Simulation summary

## SmAlO₃ perovskite
r2SCAN results
unit cell volume (Z = 4): 208.8 Å³

## NiInSn (Cm, no. 8)
PET-OMat-S (machine-learned potential) results
unit cell volume (Z = 6): 363.9 Å³
volume per atom: 20.22 Å³

## VWCN (P3m1)
vdW-DF-cx results
unit cell volume: 38.11 Å³
number of formula units Z: 1

## ZnAu₂BrCl₃ (Ima2, no. 46)
r2SCAN+rVV10 results
unit cell volume (28 atoms): 725.2 Å³
volume per atom: 25.90 Å³

## SnTiO₃ (P2₁/m, no. 11)
r2SCAN+rVV10 results
unit cell volume (10 atoms): 140.3 Å³
volume per atom: 14.03 Å³

## ordered Hf₀.₂₅Ti₀.₇₅N (C2/m, no. 12)
PBE results
unit cell volume: 324.7 Å³
number of atoms in the cell: 32
volume per atom: 10.15 Å³

## Ba₂AlSi (Amm2, no. 38)
r2SCAN results
unit cell volume (Z = 2): 279.2 Å³
volume per atom: 34.90 Å³

## Ca4Co4SiGeN2 (C2/m)
MACE-MPA-0 (machine-learned potential) results
unit cell volume: 396.5 Å³
number of formula units Z: 2

## bct Sn (I4/mmm, no. 139)
MACE-MPA-0 (machine-learned potential) results
remark: doubtful: it relaxed to a cell whose proportions differ from the given one's by over 8%
unit cell volume (2 atoms): 54.95 Å³
volume per atom: 27.48 Å³

## SrCu₂ (P6/mmm, no. 191)
SevenNet-0 (machine-learned potential) results
unit cell volume (3 atoms): 67.24 Å³
volume per atom: 22.41 Å³

## Rb₂Zn(N₃)₄ (Pca2₁, no. 29)
r2SCAN results
unit cell volume: 996.0 Å³
number of formula units Z: 4

## rock salt YAs (Fm3̄m, no. 225)
HSE06 results
unit cell volume (8 atoms): 195.9 Å³
volume per atom: 24.48 Å³